Computed values

diamond cubic Si, complex of a H interstitial defect and a H interstitial defect by r2SCAN meta-GGA -> binding energy Eb for Hᵢ⁻ + Hᵢ⁺ → (Hᵢ-Hᵢ)⁰ (positive if bound) 1.89 eV